formula & symmetry & method & volume magnetization μ$_{0M}$ [T] \\
\hline
FeLi$_2$O$_6$Pu & R3 & r2SCAN+U & 0.66 \\